First-principles data

Calculations on GaO3Sc(110) surface in No. 15 (outermost layer O, subsurface Sc) with DFT-r2SCAN yield a position of filled surface states above the valence band edge of 0.27 eV and an azimuthally averaged tensile surface stress of 0.8 N/m.

With r2SCAN+rVV10, we obtain for the (-111) surface of BaSb2F12 in P-1 (ending in F over half a plane of F, F, Sb, F, 2 F and Ba) a position of filled surface states above the valence band edge of 0.17 eV and an azimuthally averaged tensile surface stress of 0.1 N/m.